First-principles data

Formula  Symmetry  Theory  Remark  Result
Cd2SiGeP4  I-4  PET-OMAD-S (machine-learned potential)  -  mean linear thermal expansivity at 300 K 4.399 10⁻⁶/K; Grüneisen parameter at 300 K 0.595; constant-pressure heat capacity at 300 K 175.36 J/(mol K); third-law entropy at 298.15 K 231.84 J/(mol K)
B1 TbSb  -  r2SCAN+rVV10  4f levels left out  formation energy relative to the convex hull 0.0 meV atom⁻¹; density of states at the Fermi energy 0.12 per eV per atom; bare linear specific-heat coefficient γ_b 0.54 mJ/(mol K²); theoretical density 7.88 g cm⁻³; DFT+SOC formation energy -1.410 eV/atom
rhombohedral Hf6O  R-3  r2SCAN  -  formation energy relative to the convex hull 0.0 meV atom⁻¹; cohesion energy 6.73 eV/atom; density of states at the Fermi energy 0.26 per eV per atom; bare linear specific-heat coefficient γ_b 4.27 mJ/(mol K²); theoretical density 13.28 g cm⁻³; DFT+SOC formation energy -0.866 eV/atom
triclinic Co3Al2Si3  P-1  r2SCAN  -  formation energy relative to the convex hull 113 meV atom⁻¹; cohesion energy 4.77 eV/atom; density of states at the Fermi energy 0.28 per eV per atom; bare linear specific-heat coefficient γ_b 5.28 mJ/(mol K²); theoretical density 5.43 g cm⁻³
amorphous Ta76La24 oxide  -  r2SCAN+rVV10  a learned potential made the glass  vibrational entropy (300 K) 2.59 k_B per atom; energy of zero-point motion 68.1 meV atom⁻¹
LaPO  Cmcm  r2SCAN  -  formation energy relative to the convex hull 17 meV atom⁻¹; cohesion energy 5.93 eV/atom; density of states at the Fermi energy 0.17 per eV per atom; bare linear specific-heat coefficient γ_b 1.17 mJ/(mol K²); theoretical density 5.41 g cm⁻³
hexagonal FrZnBi  P-6m2  r2SCAN+rVV10  -  formation energy relative to the convex hull 0.0 meV atom⁻¹; density of states at the Fermi energy 0.02 per eV per atom; bare linear specific-heat coefficient γ_b 0.15 mJ/(mol K²); theoretical density 7.02 g cm⁻³; DFT+SOC formation energy -0.333 eV/atom
Zr2Nb2CN3  Cmmm  PBEsol+DMFT  -  Sommerfeld coefficient γ 7.664 mJ/(mol K²)
KHg(CN)2Cl·H2O  Pnma  r2SCAN+rVV10  -  heat capacity at 50 K and constant volume 66 J/(mol K); heat capacity at 100 K and constant volume 116 J/(mol K); heat capacity at 200 K and constant volume 165 J/(mol K); heat capacity at 298 K and constant volume 185 J/(mol K); heat capacity at 600 K and constant volume 206 J/(mol K); heat capacity at 1000 K and constant volume 221 J/(mol K)
cubic Pd2P  Fm-3m  PBEsol  -  lowest zone-centre optic mode frequency (negative when imaginary) 164.0 cm⁻¹; mean linear thermal expansivity at 300 K 11.65 10⁻⁶/K; Grüneisen parameter at 300 K 2.430; constant-pressure heat capacity at 300 K 73.23 J/(mol K); third-law entropy at 298.15 K 104.37 J/(mol K)
monoclinic Na3CrF6  P2_1/c  harmonic phonons (r2SCAN+U, with PBEsol+U's Born charges)  -  upper limit over lower limit of the lowest-frequency gap in the r2SCAN+U phonon spectrum (set to 1 without a gap) 1.24; zero-point vibrational energy (ZPVE) calculated with r2SCAN+U 49.6 meV atom⁻¹; S_vib (298 K, r2SCAN+U) 248 J/(mol K); phonon heat capacity at 298 K in the harmonic approximation (r2SCAN+U) 213 J/(mol K)
cubic ScHfRhPd  F-43m  r2SCAN  -  formation energy relative to the convex hull 70 meV atom⁻¹; cohesion energy 5.84 eV/atom; density of states at the Fermi energy 0.71 per eV per atom; bare linear specific-heat coefficient γ_b 6.72 mJ/(mol K²); theoretical density 10.29 g cm⁻³; DFT+SOC formation energy -0.860 eV/atom
amorphous Co0.87Zr0.13 alloy  -  r2SCAN  a learned potential made the glass; some cells are partly ordered  vibrational entropy (300 K) 3.78 k_B per atom; energy of zero-point motion 34.1 meV atom⁻¹
cubic ZrSi64  P-43m  r2SCAN  -  formation energy relative to the convex hull 64 meV atom⁻¹; cohesion energy 4.65 eV/atom; density of states at the Fermi energy 0.11 per eV per atom; bare linear specific-heat coefficient γ_b 17.6 mJ/(mol K²); theoretical density 2.40 g cm⁻³
orthorhombic YAgAu2  Pmmn  r2SCAN  -  formation energy relative to the convex hull 39 meV atom⁻¹; cohesion energy 4.11 eV/atom; density of states at the Fermi energy 0.40 per eV per atom; bare linear specific-heat coefficient γ_b 3.76 mJ/(mol K²); theoretical density 12.26 g cm⁻³; DFT+SOC formation energy -0.652 eV/atom
tetragonal Sr2Au3Ga4Al  P-4m2  r2SCAN  -  formation energy relative to the convex hull 29 meV atom⁻¹; cohesion energy 3.49 eV/atom; density of states at the Fermi energy 0.39 per eV per atom; bare linear specific-heat coefficient γ_b 9.1 mJ/(mol K²); theoretical density 8.43 g cm⁻³; DFT+SOC formation energy -0.624 eV/atom